First-principles data

r²SCAN+rVV10 gives Ti (10-10) (P6_3/mmc) on top of SnO2 (101) (P4_2/mnm) a shortest interfacial contact distance of 1.93 Å and an interfacial dipole of -1.56 eV.

r²SCAN with spin–orbit coupling predicts that ThOs4As12 (Im-3) (remark: The undoped crystal's own electrons and holes change the coefficient by 10 μV/K or more up to 10¹⁸ per cm³ at 600 K and up to 10¹⁹ at 900 K, and the second set's often at heavier doping and lower temperature too. Those values hang on the gap, and on giving electrons and holes the same relaxation time. r2SCAN usually makes a gap too narrow. HSE06 gives these bands a gap of 0.65 eV) has an intrinsic carrier concentration ni at T = 300 K of 1.3e+15 per cm³, an intrinsic carrier concentration ni at T = 600 K of 6.6e+17 per cm³ and an intrinsic carrier concentration ni at T = 900 K of 7.1e+18 per cm³.

r2SCAN gives Cu5Sb (Cmmm) a worst-axis ρ0λ of 10.1 ×10⁻¹⁶ Ω m².

HSE06 gives ordered BaSe0.75Te0.25 (Pmmm) an E_form of -2.22 eV per atom.

r2SCAN gives Tm3Ir3Ga8 (Immm) an unscreened intraband plasma energy of 3.06 eV, a minimum unscreened plasma energy over polarizations of 2.28 eV, a lowest plasmon frequency of 15.03 eV, a solar absorptance of an opaque sample of 46 %, a T_vis of a 10 nm film of 23 % and a bandwidth of hyperbolic dispersion of 0.00 eV.

HSE06+D3(BJ) gives SbO (P-3m1) (remark: without LO-TO splitting) a highest optical phonon frequency at Γ of 388 cm^-1.

r²SCAN+rVV10 predicts that CsZnBr3 (Pnma) has a V/N of 33.2 A^3/atom.

r2SCAN gives SrO2 (I4/mmm) a ΔE(VB1–VB2) of 0.00 eV.